1. TaRu (No. 10): r²SCAN magnetic moment 0.00 μB per formula unit
2. BaCo2O6 (No. 162): HSE06 (remark: another spin order may be lower) magnetic moment 4.00 μB per formula unit
3. Cs2Mg3SnP4 (No. 8): HSE06 magnetic moment 0.00 μB per formula unit
4. LaWN3 (R3c): r²SCAN magnetic moment 0.00 μB per formula unit
5. Rb3Ce2YSe6 (No. 12): r2SCAN+rVV10 magnetic moment 0.00 μB per formula unit
6. Nb4Rh4Bi3Sb (No. 215): r2SCAN+rVV10 (remark: another spin order may be lower) magnetic moment 3.98 μB per formula unit
7. Nb6W5Pd (No. 123): r²SCAN magnetic moment 0.00 μB per formula unit
8. Li2MgSc4Ge2Si6O24 (P-1): r²SCAN magnetic moment 0.00 μB per formula unit